{"formula": "Au4SnBi2Sb", "sg": "I4/mmm", "xc": "r2SCAN+rVV10", "Bi 6s electron count per atom (filled states)": 1.9, "centre of gravity of the occupied Bi 6s states with respect to the Fermi energy [eV]": -11.07, "Bi 6p electron count per atom (filled states)": 3.2, "centre of gravity of the occupied Bi 6p states with respect to the Fermi energy [eV]": -3.43, "Sb 5s electron count per atom (filled states)": 1.9, "centre of gravity of the occupied Sb 5s states with respect to the Fermi energy [eV]": -9.26}
{"formula": "TiAg2SiO5", "sg": "P4/nmm", "xc": "r2SCAN", "O 2p electron count per atom (filled states)": 5.0, "occupied O 2p band centre relative to the VBM [eV]": -3.90}
{"formula": "Sn4PtIr3Ba2", "sg": "P-4m2", "xc": "r2SCAN", "Ba 5p electron count per atom (filled states)": 6.0, "centre of gravity of the occupied Ba 5p states with respect to the Fermi energy [eV]": -13.28, "Ir 5d electron count per atom (filled states)": 8.3, "centre of gravity of the occupied Ir 5d states with respect to the Fermi energy [eV]": -2.29, "Pt 5d electron count per atom (filled states)": 9.2, "centre of gravity of the occupied Pt 5d states with respect to the Fermi energy [eV]": -3.35}
{"formula": "Sn3Ni4MgLa2", "sg": "P-4m2", "xc": "r2SCAN", "La 5d electron count per atom (filled states)": 2.3, "centre of gravity of the occupied La 5d states with respect to the Fermi energy [eV]": -2.23, "La 4f electron count per atom (filled states)": 0.2, "centre of gravity of the occupied La 4f states with respect to the Fermi energy [eV]": -1.54, "Ni 3d electron count per atom (filled states)": 9.0, "centre of gravity of the occupied Ni 3d states with respect to the Fermi energy [eV]": -1.62}
{"formula": "RbHgFe2Br8", "sg": "P-1", "xc": "r2SCAN+U+rVV10", "Rb 4p electron count per atom (filled states)": 6.0, "occupied Rb 4p band centre relative to the VBM [eV]": -9.72, "Hg 5d electron count per atom (filled states)": 10, "occupied Hg 5d band centre relative to the VBM [eV]": -6.15, "Fe 3d electron count per atom (filled states)": 6.1, "occupied Fe 3d band centre relative to the VBM [eV]": -4.76}
{"formula": "Y3ScIn2", "sg": "Cmmm", "xc": "r2SCAN", "In 5p electron count per atom (filled states)": 2.5, "centre of gravity of the occupied In 5p states with respect to the Fermi energy [eV]": -1.63}
{"formula": "YbZn2P2O8", "sg": "P-1", "xc": "r2SCAN", "P 3p electron count per atom (filled states)": 1.0, "centre of gravity of the occupied P 3p states with respect to the Fermi energy [eV]": -10.04, "O 2p electron count per atom (filled states)": 4.8, "centre of gravity of the occupied O 2p states with respect to the Fermi energy [eV]": -7.65}
{"formula": "BaMgZnBi2", "sg": "P3m1", "xc": "r2SCAN+rVV10", "Ba 5p electron count per atom (filled states)": 6.0, "centre of gravity of the occupied Ba 5p states with respect to the Fermi energy [eV]": -13.97, "Zn 3d electron count per atom (filled states)": 10, "centre of gravity of the occupied Zn 3d states with respect to the Fermi energy [eV]": -7.35, "Bi 6s electron count per atom (filled states)": 1.8, "centre of gravity of the occupied Bi 6s states with respect to the Fermi energy [eV]": -10.74}
{"formula": "Ag2ZrMg", "sg": "Fm-3m", "xc": "r2SCAN", "Zr 4d electron count per atom (filled states)": 3.5, "centre of gravity of the occupied Zr 4d states with respect to the Fermi energy [eV]": -1.75, "Ag 4d electron count per atom (filled states)": 9.7, "centre of gravity of the occupied Ag 4d states with respect to the Fermi energy [eV]": -5.28}
{"formula": "PrPS4", "sg": "I41/acd", "xc": "r2SCAN", "Pr 5d electron count per atom (filled states)": 1.7, "P 3p electron count per atom (filled states)": 2.8, "S 3p electron count per atom (filled states)": 4.6, "occupied S 3p band centre relative to the VBM [eV]": -2.07}
{"formula": "SnCrMg14", "sg": "Amm2", "xc": "r2SCAN", "Cr 3d electron count per atom (filled states)": 5.1, "centre of gravity of the occupied Cr 3d states with respect to the Fermi energy [eV]": -1.90, "Sn 5s electron count per atom (filled states)": 1.8, "centre of gravity of the occupied Sn 5s states with respect to the Fermi energy [eV]": -7.55, "Sn 5p electron count per atom (filled states)": 4.0, "centre of gravity of the occupied Sn 5p states with respect to the Fermi energy [eV]": -3.00}
{"formula": "Rh2Fe", "sg": "I41/amd", "xc": "r2SCAN", "Fe 3d electron count per atom (filled states)": 6.4, "centre of gravity of the occupied Fe 3d states with respect to the Fermi energy [eV]": -3.54, "Rh 4d electron count per atom (filled states)": 8.3, "centre of gravity of the occupied Rh 4d states with respect to the Fermi energy [eV]": -2.89}
{"formula": "Li6Nb2O7", "sg": "P-1", "xc": "r2SCAN", "Nb 4d electron count per atom (filled states)": 3.0, "occupied Nb 4d band centre relative to the VBM [eV]": -5.04, "O 2p electron count per atom (filled states)": 5.1, "occupied O 2p band centre relative to the VBM [eV]": -5.12}
{"formula": "Sn2RhSc8", "sg": "Immm", "xc": "r2SCAN", "Sn 5p electron count per atom (filled states)": 3.5, "centre of gravity of the occupied Sn 5p states with respect to the Fermi energy [eV]": -2.85}
{"formula": "AlCu2La8", "sg": "C2/m", "xc": "r2SCAN", "Al 3p electron count per atom (filled states)": 2.0, "centre of gravity of the occupied Al 3p states with respect to the Fermi energy [eV]": -1.37}
{"formula": "InPt2Sc4", "sg": "P63/mmc", "xc": "r2SCAN", "In 5p electron count per atom (filled states)": 2.8, "centre of gravity of the occupied In 5p states with respect to the Fermi energy [eV]": -2.03}
{"formula": "InCu2Sr6", "sg": "Immm", "xc": "r2SCAN", "Cu 3d electron count per atom (filled states)": 9.9, "centre of gravity of the occupied Cu 3d states with respect to the Fermi energy [eV]": -2.87, "In 5s electron count per atom (filled states)": 1.7, "centre of gravity of the occupied In 5s states with respect to the Fermi energy [eV]": -4.93, "In 5p electron count per atom (filled states)": 3.6, "centre of gravity of the occupied In 5p states with respect to the Fermi energy [eV]": -0.84}
{"formula": "La2GaGe2", "sg": "C2/m", "xc": "r2SCAN", "Ga 4p electron count per atom (filled states)": 2.0, "centre of gravity of the occupied Ga 4p states with respect to the Fermi energy [eV]": -3.14, "Ge 4s electron count per atom (filled states)": 1.3, "centre of gravity of the occupied Ge 4s states with respect to the Fermi energy [eV]": -8.50, "Ge 4p electron count per atom (filled states)": 2.8, "centre of gravity of the occupied Ge 4p states with respect to the Fermi energy [eV]": -2.45}
{"formula": "BaAsTeO6", "sg": "P312", "xc": "r2SCAN", "Ba 5p electron count per atom (filled states)": 5.9, "centre of gravity of the occupied Ba 5p states with respect to the Fermi energy [eV]": -12.78, "As 4s electron count per atom (filled states)": 0.7, "centre of gravity of the occupied As 4s states with respect to the Fermi energy [eV]": -11.74, "As 4p electron count per atom (filled states)": 1.1, "centre of gravity of the occupied As 4p states with respect to the Fermi energy [eV]": -7.63}
{"formula": "Ag4GeO4", "sg": "P-1", "xc": "r2SCAN", "O 2p electron count per atom (filled states)": 5.1, "occupied O 2p band centre relative to the VBM [eV]": -3.69}
{"formula": "tetragonal RbH2PO4", "xc": "r2SCAN", "Rb 4p electron count per atom (filled states)": 6.0, "occupied Rb 4p band centre relative to the VBM [eV]": -7.95, "H 1s electron count per atom (filled states)": 0.4, "occupied H 1s band centre relative to the VBM [eV]": -7.14, "P 3p electron count per atom (filled states)": 1.1, "occupied P 3p band centre relative to the VBM [eV]": -4.70}
{"formula": "Bi2InPd7As2", "sg": "C2/m", "xc": "r2SCAN", "As 4p electron count per atom (filled states)": 3.4, "centre of gravity of the occupied As 4p states with respect to the Fermi energy [eV]": -3.76}
{"formula": "CsFeHPO4F2", "sg": "C2221", "xc": "r2SCAN+U", "P 3p electron count per atom (filled states)": 1.1, "occupied P 3p band centre relative to the VBM [eV]": -4.95, "O 2p electron count per atom (filled states)": 5.1, "occupied O 2p band centre relative to the VBM [eV]": -2.63, "F 2p electron count per atom (filled states)": 5.7, "occupied F 2p band centre relative to the VBM [eV]": -2.74}
{"formula": "WCs6As4", "sg": "P63mc", "xc": "r2SCAN+rVV10", "As 4p electron count per atom (filled states)": 4.3, "occupied As 4p band centre relative to the VBM [eV]": -1.54}